Simulation summary

Q: What does r2SCAN give for Sr₄Nb₂O₉ in P1̄?
A: The C44 is 69.5 GPa, the C55 is 58.2 GPa, the C66 is 62.7 GPa, the C14 is 7.7 GPa, the C15 is -5.0 GPa and the C16 is -16.7 GPa.